Simulation summary

- Nd2ZnAl (Fm-3m): r2SCAN shear modulus 32 GPa, Young's modulus 80 GPa
- orthorhombic MgSiO3 perovskite: diffusion Monte Carlo on cohesion (with LDA's fixed nodes) cohesive energy by diffusion Monte Carlo 5.84 eV per atom
- hexagonal K2GeF6 (P63mc): DD-r2SCANH with spin-orbit coupling calculated band gap 13.24 eV
- orthorhombic Hf2ZrO6 (Immm): HSE06@PBE calculated smallest direct gap 5.491 eV
- trigonal La2HgCd2As4 (P3m1): HSE06 calculated band gap 0.00 eV
- monoclinic Ra3BiO3Br3 (P21/m): r2SCAN+rVV10 density 6.64 g/cm³, energy above competing phases 34 meV/atom, cohesive energy 4.43 eV/atom
- SrEuTi2O6 (Cmmm): r2SCAN (remark: the magnetic order is undecided) largest atomic moment 6.61 μB, magnetisation 0.68 T, size of the spin polarisation at Fermi level 70 %, lead of parallel spins over the best other order -1 meV per magnetic atom
- rhombohedral ordered GaTe0.5Se0.5 (R3m), ultrathin sheet, 2-layer-thick film: r2SCAN+D3(BJ)-ATM cleavage energy 0.22 J/m²
- cubic Cs2PbNiF6 (Fm-3m): r2SCAN+U energy of formation -2.68 eV per atom
- rhombohedral Mn2CrHf2N5 (R3m): r2SCAN+rVV10 calculated least direct gap 0.49 eV
- SrTcO3 (Pm-3m), double counting: following, kelvin: 600: PBEsol+DMFT at 600 K magnetic ions' share of the states at the poorer edge of the gap by DMFT, taken as 0 if there is no gap or a wide band sets it 71 %
- rhombohedral LiScS2 (R-3m): HSE06 calculated smallest direct gap 3.665 eV